tetragonal CdBaO2 [P4/mmm] was studied in PET-OMAD-S (machine-learned potential) (remark: doubtful: the cell and its end members may not have kept one structure), where its excess enthalpy over a mechanical mixture of Fm-3m CdO and Fm-3m BaO equals 201.4 meV per atom.